At the r²SCAN level, La2CuZn3Ga4 [P-4m2] shows an unscreened Drude plasma energy of 4.84 eV, a lowest bare plasma energy over all polarisations of 4.17 eV, a lowest plasmon energy of 13.38 eV, a −ε1/ε2 at 633 nm of 0.07, a total solar absorptance of an opaque surface of 40 % and a light transmittance τv of a 10 nm layer of 22 %.

At the HSE06 level, dysprosium substituting for barium (Dy_{Ba}) in Ba(NO3)Cl [Pnma] (remark: further charges may be stable; 4f levels left out) shows a (+1/-1) transition level above the valence band of 3.65 eV and a (+1/-1) transition level below the conduction band of 1.24 eV.

At the r2SCAN+U+rVV10 level, CoCr3Cl12 [P2] shows an energy cost of exfoliation per unit area (ΔE_exf) of 13.1 meV/Å².

According to MVS, HfGaAl [P4/nmm] has a DOS within ~0.2 eV of EF of 0.364 states/eV per atom.

According to HSE06, Cu2(PO4)F [C2/c] has a calculated band gap Eg of 3.96 eV.

According to r2SCAN+rVV10 with HSE06 band edges, Ir(001) on LiTaO3(10−10) (lithium niobate structure) has a barrier height ΦBn of 1.85 eV.

At the r²SCAN level, Rb2KTmF6 [C2/m] shows a volume of 19.3 A^3/atom.

According to r2SCAN+U+rVV10, KNaMoBr6 [P-31c] has a hole effective mass in the ab plane of 3.3 m₀ and a c-axis hole effective mass of 2.3 m₀.

At the r2SCAN + SOC level, Na2ZrGeSe4 [P2/m] shows a spin-splitting energy ΔE (VB) of 0.00 meV, a spin-splitting parameter α of the valence band of 0.00 eV Å, a conduction-band spin splitting of 0.00 meV and a spin-splitting coefficient αCB of 0.00 eV Å.

At the r2SCAN, harmonic level, Y4NiGa3 [Pmm2] shows a maximum phonon wavenumber at the r2SCAN level of 206 cm-1, a lowest phonon frequency at cell-doubling wave vectors from r2SCAN (negative values denote imaginary modes) of 30 cm-1, a r2SCAN first phonon gap ω_top/ω_bottom (no gap = 1) of 1 and a r2SCAN harmonic volumetric specific heat at 298 K of 1.742 MJ/(m³·K).

At the r²SCAN level, johachidolite CaAlB3O7 (010) (top layer BO, then 2 O, from the bulk band edges) shows a surface electron affinity (EA) of 2.59 eV.

According to r²SCAN, FeRhPdPt [I-4m2] has a ⟨q_Bader⟩(Fe) of 0.86 e, a ⟨q_Bader⟩(Rh) of -0.09 e, a ⟨q_Bader⟩(Pd) of -0.19 e and a ⟨q_Bader⟩(Pt) of -0.58 e.

According to r2SCAN+U+rVV10, V2O3(OH)2 [C2/m] has a shear elastic modulus of 35.8 GPa, a Young's modulus of 94.4 GPa, a Poisson ratio of 0.32, a mass density of 3.58 g cm⁻³, a bulk modulus of 65.8 GPa and a universal elastic anisotropy (AU) of 5.3.

According to r²SCAN, BiCuOTe [P4/nmm] has a formation energy from the elements of -0.60 eV/atom.

At the r2SCAN+rVV10 level, KPbCu2Br6 [P1] shows a total magnetic moment per atom of 0.10 μB per atom.

According to r2SCAN+rVV10, Ca(OH)I [C2/m] has a density of states effective mass for electrons of 0.32 m₀, an electron effective density of states (Nc) at room temperature of 4.6e+18 cm^-3, an energy separation between the two lowest conduction bands of 0.99 eV, an effective mass of a hole (m*h) of 1.0 m₀, a hole DOS mass mdh of 2.2 m₀ and a valence-band effective DOS at room temperature of 8.3e+19 cm^-3.